Computed values

Task: estimate the r2SCAN result for Cl hopping between interstitial positions in ZnS (zinc-blende, q = -1) (remark: this method missed its lab check).
Answer: migration barrier (in all three dimensions) 0.44 eV

Task: estimate the r²SCAN+rVV10 result for C8H10O8P2U in P21/c, #14.
Answer: energy above hull 112 meV/atom, cohesive energy 5.23 eV/atom, density 2.87 g/cm³ and formation energy with spin-orbit coupling -1.070 eV/atom

Q: What does r2SCAN give for Pd2Rh3Ca8 in Cmmm, #65?
A: The colour CIELAB (L*) is 79, the colour CIELAB (a*) is 1, the colour CIELAB (b*) is 8 and the colour CIELAB (C*) is 8.

Task: estimate the HSE06 result for stannite CdCu2SiTe4 in I-42m, #121.
Answer: lattice constant a 6.165 Å, lattice constant c 11.90 Å, density 5.713 g/cm³, mean distance to the nearest neighbour 2.591 Å, shortest distance from Si to its first shell of neighbours 2.538 Å and longest distance from Si to its first shell of neighbours 2.538 Å
In experiments on it, a = 6.11 Å (tetragonal) and the density is 5.86 g/cm³ (stannite, 300 K, X-ray).

Task: estimate the r²SCAN+SOC result for electrons in Rb2H7P3O9 in P-1, #2.
Answer: highest power factor over relaxation time (300 K) 5.6 ×10¹⁰ W/(m K² s), highest power factor over relaxation time (600 K) 8.2 ×10¹⁰ W/(m K² s) and highest power factor over relaxation time (900 K) 8.3 ×10¹⁰ W/(m K² s)

Task: estimate the r²SCAN+rVV10 result for a film of SiO2(001) (P41212) on rhombohedral CdCN2(01-12).
Answer: work of separation 1.66 J/m², shortest distance across 1.74 Å and interface dipole 3.43 eV

Task: estimate the r2SCAN result for Sr2Mg2GeSi in P-6m2.
Answer: volume 27.0 Å³ per atom

Q: What does r2SCAN give for the (0001) face of LuNaS2 in R-3m, #166 (half a plane of Na termination above S, from the bulk band edges)?
A: The surface ionization energy is 3.09 eV.

Q: What does r2SCAN give for Co2Mg3Tb4 in P2/m, #10?
A: The field gradient Vzz (Co) is 3.33 ×10²¹ V/m², the field gradient's asymmetry (Co) is 0.79, the quadrupole coupling size (Co) is 33.9 MHz and the highest NQR line (Co) is 6.77 MHz.

Task: estimate the r2SCAN result for Mn4TiZr in R3m, #160.
Answer: formation energy -0.12 eV per atom

Task: estimate the r2SCAN result for GaInF4 in Cmcm, #63.
Answer: electron mass (along b) 0.42 m_e, electron mass (along a) 0.64 m_e and electron mass (along c) 0.71 m_e

Q: What does r2SCAN give for SnPt5P in P4/mmm, #123?
A: The percent change of axes for 1 percent of volume (a) is 0.30 and the percent change of axes for 1 percent of volume (c) is 0.41.

Task: estimate the r2SCAN result for NbCaO2N in P21/c, #14.
Answer: nearest neighbours (Nb–N) 2.02 Å, nearest neighbours (Nb–O) 2.02 Å and nearest neighbours (Ca–O) 2.36 Å

Q: What does LDA give for PbSe2 in I4/mcm, #140 (under 0.5 GPa)?
A: The lowest optical phonon at the zone centre (negative if imaginary) is -50.35 cm⁻¹.

Task: estimate the r²SCAN+rVV10 result for GaLa5Te4 in I4/m, #87.
Answer: volume 33.4 Å³ per atom

Q: What does r2SCAN give for BaTb2O4 in Pnma?
A: The rms displacement at 298 K (O, a) is 0.085 Å, the rms displacement at 298 K (O, b) is 0.076 Å and the rms displacement at 298 K (O, c) is 0.084 Å.

Q: What does r2SCAN give for a vacancy of Ga next to interstitial F in wurtzite GaN in P63mc (remark: v_Ga–F_i can rearrange into a lower defect; F_i can rearrange into a lower defect)?
A: The binding energy (positive if they attract) (v_Ga(0) + F_i(+1) → v_Ga–F_i(+1)) is 3.06 eV, the binding energy (positive if they attract) (v_Ga(0) + F_i(-1) → v_Ga–F_i(-1)) is 1.69 eV and the binding energy (positive if they attract) (v_Ga(-1) + F_i(-1) → v_Ga–F_i(-2)) is 1.12 eV.

Task: estimate the r²SCAN+U result for MnHfN2 in P3m1.
Answer: density 8.68 g/cm³ and energy above competing phases -54 meV/atom

Q: What does r²SCAN+rVV10 give for UBa2RbS5 in Immm, #71?
A: The energy above hull is 9 meV/atom, the cohesive energy is 4.97 eV/atom, the density is 4.38 g/cm³ and the formation energy with spin-orbit coupling is -2.013 eV/atom.

Q: What does HSE06 give for Cu3NiLa2Si4 in P-4m2, #115?
A: The density of states within about 0.4 eV of the Fermi level is 0.275 states/eV per atom.

Q: What does anisotropic Eliashberg theory in r²SCAN give for InCu2Er2 in P4/mbm, #127?
A: The superconducting temperature by anisotropic Eliashberg theory in r2SCAN is 1.4 K.

Q: What does B3LYP give for CoB in Pnma?
A: The calculated band gap is 0.47 eV.
As measured, it has a band gap of 0 eV (a metal, no gap).

Q: What does HSE06 give for a-Si–Mg–O (31.3 at.% Si, 3.1 at.% Mg and 65.6 at.% O) (remark: a learned potential made the glass)?
A: The calculated gap with tail states is 5.868 eV.

Task: estimate the r2SCAN result for Pu11Ru4Sn9 in Cmmm.
Answer: formation energy -0.52 eV per atom